{"compound": "a-Si0.45Ba0.3B0.18La0.07O1.575", "method": "r2SCAN+rVV10", "remark": "a learned potential made the glass", "electronic dielectric constant": 2.72, "static dielectric constant": 8.97}
{"compound": "a-H19O10Si71 (ρ = 2.207 g/cm³)", "method": "r2SCAN+rVV10", "remark": "a learned potential made the glass", "electronic dielectric constant": 11.8, "static dielectric constant": 13.6}